When Cs2NaAuS2 (space group #12) is calculated with r²SCAN, the unit cell volume (Z = 2) is 406.9 Å³.

When Li2HgSe (space group #225) is calculated with HSE06, the unit cell volume (16 atoms) is 309.4 Å³ and the volume per atom is 19.34 Å³.

When Co2Au2Se5 (space group #6) is calculated with r2SCAN+rVV10, the conventional cell volume (72 atoms) is 1381 Å³.

When Mg6Ir4ZnCdSi4 (space group #8) is calculated with SevenNet-l3i5 (machine-learned potential), the volume of the unit cell is 536.2 Å³, the number of formula units Z is 2 and the volume per atom is 16.76 Å³.

We ran r²SCAN on Na2Zn3Cl8 (space group #166) and found that its volume of the conventional unit cell (hexagonal axes) is 879.5 Å³, its number of atoms in the cell is 39 and its volume per atom is 22.55 Å³.

We ran r2SCAN+D4 on NbSeCl (space group #164) and found that its volume of the conventional unit cell is 127.0 Å³, its number of atoms in the cell is 6 and its volume per atom is 21.17 Å³.

When tetragonal strontium carbide is calculated with optB88-vdW, the unit cell volume is 113.2 Å³ and the number of formula units Z is 2.

We ran PET-OMat-S+D3(BJ) (machine-learned potential) on Al3PAs2 (space group P63mc) and found that its cell volume V is 262.7 Å³, its number of formula units Z is 2 and its volume per atom is 21.89 Å³.

When β-copper(I) tetraiodomercurate(II) (space group #121) is calculated with GFN1-xTB (tight binding), the unit cell volume is 468.7 Å³, the number of atoms in the cell is 14 and the volume per atom is 33.48 Å³.

When niobium trialuminide (space group #65) is calculated with LAK, the cell volume is 132.2 Å³ and the number of atoms in the cell is 8.

When LaCuZrN2 (space group P3m1) is calculated with r²SCAN, the conventional cell volume (5 atoms) is 90.85 Å³.

We ran r²SCAN on Al4NAsBiSb (space group #6) and found that its unit cell volume (Z = 2) is 382.7 Å³ and its volume per atom is 23.92 Å³.

When rock-salt CsCl (space group Fm-3m) is calculated with PBEsol, the unit-cell volume is 326.9 Å³ and the number of formula units Z is 4.

We ran PBE on α-manganese arsenide and found that its unit cell volume is 63.80 Å³ and its number of atoms in the cell is 4.

We ran PBEsol on anatase-type zirconia and found that its unit cell volume (12 atoms) is 170.3 Å³ and its volume per atom is 14.19 Å³.

We ran r2SCAN+rVV10 on Ge2H12Al2N2 (space group #14) and found that its unit cell volume is 440.8 Å³ and its number of atoms in the cell is 36.

We ran OFR2 on tungsten diarsenide (space group #205) and found that its volume of the conventional unit cell is 233.6 Å³, its number of atoms in the cell is 12 and its volume per atom is 19.47 Å³.

We ran r2SCAN+rVV10 on La2S5 (space group #136) and found that its cell volume V (14 atoms) is 370.6 Å³.

We ran HISS+SOC on fluorite-type PtSn2 and found that its cell volume is 265.3 Å³ and its number of atoms in the cell is 12.

When In2GaAl2N5 (space group R3m) is calculated with PBEsol, the unit cell volume (hexagonal axes, 30 atoms) is 377.8 Å³ and the volume per atom is 12.59 Å³.

When CoNiGa2 (space group #123) is calculated with SevenNet-0 (machine-learned potential), the unit cell volume (4 atoms) is 48.57 Å³.

We ran r²SCAN on Sr4CuGa3 (space group #25) and found that its unit cell volume (8 atoms) is 243.9 Å³.

We ran HSE06 on Sc2Ga3O6H(OH) (space group #10) and found that its unit cell volume is 394.0 Å³ and its number of atoms in the cell is 28.

When MgY2Zn4 (space group C2/m) is calculated with HSE06, the volume of the conventional unit cell is 286.2 Å³ and the number of formula units Z is 2.

When Lu3Fe2Si3 (space group #63) is calculated with r²SCAN, the unit cell volume is 557.8 Å³ and the number of atoms in the cell is 32.

When LaYPtCu (space group Amm2) is calculated with PBEsol, the unit cell volume is 181.5 Å³ and the number of atoms in the cell is 8.

We ran revTPSS on TaAu2 (space group #139) and found that its cell volume V is 101.9 Å³ and its number of formula units Z is 2.

We ran r²SCAN on Ca2Pt2Sn (space group Immm) and found that its unit cell volume is 225.9 Å³ and its number of formula units Z is 2.

We ran PBEsol on Mn2N (space group Pnnm) and found that its unit-cell volume (6 atoms) is 55.84 Å³.

We ran r²SCAN on Cs3K7BaSb4 (space group #160) and found that its unit cell volume (hexagonal axes, 45 atoms) is 1893 Å³.

We ran rVV10 on silicon telluride (space group #162) and found that its conventional cell volume is 292.1 Å³, its number of atoms in the cell is 10 and its volume per atom is 29.21 Å³.

We ran HSE06 on CaCuMgSi2 (space group #119) and found that its volume of the conventional unit cell is 186.3 Å³ and its number of atoms in the cell is 10.